DFT results

| crystal | space group | system | method | remark | result |
|---|---|---|---|---|---|
| LaZn3Ga4 intermetallic | P4/mmm, tetragonal | - | r²SCAN | - | quadrupole coupling size (Ga) 19.6 MHz; highest NQR line (Ga) 9.82 MHz |
| titanium tungsten nitride (TiWN2) | Pnma, orthorhombic | - | r²SCAN | - | bulk modulus 347 GPa |
| Mg4TiRh5 intermetallic | P4/mmm, tetragonal | - | r²SCAN | - | elastic constant (C11) 231 GPa; elastic constant (C12) 106 GPa; elastic constant (C13) 97.8 GPa; elastic constant (C33) 208 GPa; elastic constant (C44) 76.5 GPa; elastic constant (C66) 82.7 GPa |
| Al4GeO8 | C2/m | (71-1) surface, ending in Al4GeO8 over Al4GeO8 | r²SCAN | - | surface energy 1.9 J/m² |
| MgIrAuZn intermetallic | Pmmm, orthorhombic | - | r²SCAN | - | states at the Fermi level per eV per atom of its element (Ir 5d) 0.45; states at the Fermi level per eV per atom of its element (Au 5d) 0.042; states at the Fermi level per eV per atom of its element (Zn 3d) 0.006 |
| Cu3TaTeSe3 | R3m | - | r²SCAN | signs depend on the cell's orientation | ions' part of the Pockels coefficient (r33) 0.09 pm/V; ions' part of the Pockels coefficient (r13) -0.09 pm/V; ions' part of the Pockels coefficient (r51) -0.28 pm/V; ions' part of the Pockels coefficient (r22) -0.07 pm/V |
| Ca2GaSnN | P21/m | - | r²SCAN | - | field gradient Vzz (N) 1.63 ×10²¹ V/m²; field gradient's asymmetry (N) 0.69; quadrupole coupling size (N) 0.808 MHz; highest NQR line (N) 0.745 MHz |
| Hf2ON2 | P1, triclinic | - | r²SCAN | - | bulk modulus 226 GPa |